Calculated properties

formula; symmetry; system; method; remark; result
monoclinic La8Cu2In; C2/m; -; r2SCAN meta-GGA; -; "bare Drude plasma energy 2.47 eV; minimum unscreened plasma energy over polarizations 2.04 eV; lowest-energy plasmon 10.57 eV; −Re(ε)/Im(ε) at a wavelength of 633 nm 0.47; solar-weighted absorptance of an optically thick sample 33 %; T_vis of a 10 nm film 22 %"
tetragonal SrIr2Sn2; P4/nmm; tin-119 Mössbauer spectra; r2SCAN meta-GGA; -; average isomer shift relative to CaSnO3 or SnO2 1.58 mm/s
orthorhombic La2Pt6ZnP; Pmmn; -; r2SCAN meta-GGA; -; "color coordinate L* 77; colour parameter a* 0.00; CIELAB b* 3; metric chroma C*_ab 3"
rhombohedral YSc2Ni9; R-3m; -; r2SCAN meta-GGA; metallic, and in good metals electrons carry most of the heat; "ratio of bulk to shear moduli (K/G) 2.33; speed of longitudinal sound waves 5.86 km s⁻¹; transverse sound velocity 3.06 km s⁻¹; Debye-averaged speed of sound 3.42 km s⁻¹; Debye temperature 431 K; theoretical minimum κ_L 1.2 W m-1 K-1"
trigonal BaSr2O3; P-3m1; -; r2SCAN meta-GGA; -; "fixed-lattice dE_VBM/dT at 300 K 0.42 meV/K; fixed-lattice zero-point renormalisation of the valence band edge 241 meV; valence band edge shift at 300 K (fixed lattice) 306 meV"
trigonal CaSWO6; P3; -; HSE06 hybrid DFT; -; theoretical energy gap 4.46 eV
monoclinic strontium dialuminate; C2/c; As_O center (site 1 of 4), 1 in 28; CAM-B3LYP; -; "theoretical electronic gap between occupied and empty levels 4.837 eV; total magnetization of the cell 1 μ_B; largest atomic spin magnetic moment 0.368 μ_B"
monoclinic Zr2MoN3; C2/m; V_Mo^× center, 36-atom cell; r2SCAN meta-GGA; -; D(E) averaged from about 0.4 eV below to about 0.4 eV above E_F 0.305 states/eV per atom
BiSc3S6; P21/m; -; r2SCAN+rVV10; -; "ρ_calc 4.29 g cm⁻³; energy relative to the most stable decomposition products 35 meV atom⁻¹; cohesive energy E_c 5.09 eV/atom"
orthorhombic C4H8ClLiO2; P2_12_12_1; -; r2SCAN meta-GGA; -; "refractive index for polarisation parallel to the a-axis 1.563; n (E ∥ b) 1.536; refractive index n_c (E ∥ c) 1.536"
tetragonal Ag2MgSnTe4; I-42m; -; r2SCAN+rVV10 and r2SCAN; -; ⟨ħω_LO⟩ 24 meV
tetragonal BaSrCa2Pd; P4/mmm; -; r2SCAN meta-GGA; -; N(E_F) 0.66 per eV per atom